Simulation summary

Formula & Symmetry & Functional & Remark & Result \\
\hline
In2SiTe & I-42d & r²SCAN+rVV10 & - & magnetic moment per formula unit 0.00 μB \\
triclinic F6SnTlV & P1 & r²SCAN+U & - & net magnetisation 2.00 μB per formula unit \\
rhombohedral CaFe4O8Zn & R3m & PBE & - & magnetic moment per formula unit 8.02 μB \\
trigonal Fe2Mn3Ni & P3m1 & AM05 & another spin order may be lower & net magnetic moment 15.08 μB/formula unit \\
orthorhombic B7CrHf3 & Cmcm & r2SCAN & - & magnetic moment 0.00 μB per formula unit \\
tetragonal MnNi6Pt & P4/mmm & LDA & another spin order may be lower & magnetic moment per formula unit 5.34 μB \\
Li2Ni3NbO8 & P63mc & PBE+U & another spin order may be lower & net moment per formula unit 3.00 μB \\
tetragonal Co2PdPt4 & I4mm & PBEsol & another spin order may be lower & net magnetic moment 5.17 μB/formula unit \\
TaCo4Cu & F-43m & PBEsol & - & total spin moment 2.69 μB/formula unit \\
Ca2CuTaO6 & P21/c & r2SCAN & - & net magnetisation per formula unit 0.00 μB \\
trigonal AlO5PbV & P31 & r²SCAN+rVV10 & - & magnetic moment 0.00 μB/formula unit \\
Eu2SnBr6 & R-3m & r²SCAN+rVV10 & - & net magnetisation per formula unit 13.99 μB \\
MnCoNi2 & Pmmm & LDA & - & net magnetisation per formula unit 0.00 μB \\
UCu2 & Cmcm & PBEsol+SOC & another spin order may be lower & magnetic moment 2.16 μB/formula unit \\
chalcopyrite AgFeSe2 & I-42d & B3LYP & in its own antiferromagnetic order & total spin moment per formula unit 0.00 μB \\
hexagonal aluminum phosphate (AlPO4) & P-6m2 & SCAN & - & total spin moment per formula unit 0.00 μB \\
cubic Os3Ta & Pm-3m & r2SCAN & - & net magnetic moment 0.00 μB/formula unit \\
Co4BC & I422 & WC & another spin order may be lower & magnetic moment per formula unit 3.49 μB \\
monoclinic lithium peroxide (Li2O2) & C2/c & r2SCAN & - & total spin moment 0.00 μB/formula unit \\
cubic Br6NaRb2Sb & Fm-3m & HSEsol & - & magnetic moment per formula unit 0.00 μB \\
Cs2FeH4 & I4/mmm & r2SCAN & another spin order may be lower & net moment per formula unit 2.00 μB \\
AuTe2Cl & Cmcm & r²SCAN+rVV10 & - & total spin moment 0.00 μB/formula unit \\
Rh2MnAl & P4/mmm & r2SCAN & other calculations of this phase find no net moment & total spin moment per formula unit 4.37 μB \\
triclinic C10H12Br2CuN4O2 & P-1 & BEEF-vdW & doubtful: it relaxed to a cell whose proportions differ from the given one's by over 8%; other calculations of this phase find no net moment & total magnetic moment 1.00 μB/formula unit \\
Y2AlTe & Cmcm & r2SCAN & - & magnetic moment per formula unit 0.00 μB \\
tetragonal AlCo4Fe3 & P4/mmm & r2SCAN & - & magnetic moment 14.95 μB/formula unit \\
hexagonal CeIn2Ni3 & P6/mmm & PBE & - & magnetic moment 0.38 μB/formula unit \\
AgCd2AlTe4 & I-4 & r²SCAN+rVV10 & - & total spin moment 0.00 μB per formula unit \\
Ce2NbCo2 & Immm & revTPSS & - & magnetic moment 0.00 μB per formula unit \\
monoclinic CsN15Sc4Zr8 & C2/m & r2SCAN & - & magnetic moment per formula unit 0.00 μB \\
Pt3Se2I2 & R3m & PBE & - & magnetic moment 0.00 μB/formula unit \\
cubic perovskite CsHgF3 & Pm-3m & r2SCAN & - & net magnetic moment 0.00 μB per formula unit \\